Q: What does r2SCAN+rVV10 give for AlZnAsSe in Cc, #9?
A: The unit cell volume is 361.8 Å³, the number of atoms in the cell is 16 and the volume per atom is 22.61 Å³.

Task: estimate the MACE-MPA-0 (machine-learned potential) result for Ag2W3 in Fmmm, #69.
Answer: unit cell volume (Z = 4) 335.1 Å³